LaMgFeH₇ [R-3m, No. 166], species: H2
functional: r2SCAN
H₂ release energy: 0.13 eV per molecule
mass loss as H₂ in the first decomposition step: 0.22 %